First-principles data

r2SCAN+rVV10 predicts that tetragonal Sr4LaTe5 in I4/mmm, tetragonal has a mean Bader charge (Sr) of 1.46 e, a mean Bader charge (La) of 1.58 e and a mean Bader charge (Te) of -1.49 e.

DFT-r2SCAN predicts that tetragonal SrMgAu2Zn in I-4m2, tetragonal has a mean Bader charge (Sr) of 1.43 e, a mean Bader charge (Mg) of 1.52 e, a mean Bader charge (Au) of -1.52 e and a mean Bader charge (Zn) of 0.07 e.

r2SCAN+rVV10 gives MgSe in I4/m a mean Bader charge (Mg) of 1.66 e and a mean Bader charge (Se) of -1.66 e.

DFT-r2SCAN gives monoclinic CeAsOSe2 in P2_1/m, monoclinic a mean Bader charge (Ce) of 2.08 e, a mean Bader charge (As) of 0.54 e, a mean Bader charge (O) of -1.30 e and a mean Bader charge (Se) of -0.66 e.

DFT-r2SCAN predicts that orthorhombic Na2AgAs in Cmcm, orthorhombic has a mean Bader charge (Na) of 0.82 e, a mean Bader charge (Ag) of -0.30 e and a mean Bader charge (As) of -1.33 e.

DFT-r2SCAN gives rhombohedral CaPt4Ga2Al in R-3m, rhombohedral a mean Bader charge (Ca) of 1.45 e, a mean Bader charge (Pt) of -1.27 e, a mean Bader charge (Ga) of 0.69 e and a mean Bader charge (Al) of 2.24 e.

DFT-r2SCAN predicts that triclinic Na4PdP2S8 in P-1, triclinic has a mean Bader charge (Na) of 0.88 e, a mean Bader charge (Pd) of 0.33 e, a mean Bader charge (P) of 1.58 e and a mean Bader charge (S) of -0.88 e.

r2SCAN+U gives CrCm2SbO7 in Imma a mean Bader charge (Cr) of 1.91 e, a mean Bader charge (Cm) of 2.14 e, a mean Bader charge (Sb) of 3.06 e and a mean Bader charge (O) of -1.32 e.